DFT results

| Crystal | Space group | System | Method | Average volume per atom [Å³/atom] |
|---|---|---|---|---|
| orthorhombic IrNiGe2 | Pmc21 | (1,1) superlattice | DFT (PBEsol) | 14 |